First-principles data

r²SCAN+rVV10 predicts that TlDySe2 (R-3m, rhombohedral) has a cell volume (hexagonal axes) of 342.0 Å³, a number of atoms in the cell of 12 and a volume per atom of 28.50 Å³.

DFT-r2SCAN gives Zn3InGaN4 (Pca2_1, orthorhombic) a cell volume (72 atoms) of 894.2 Å³ and a volume per atom of 12.42 Å³.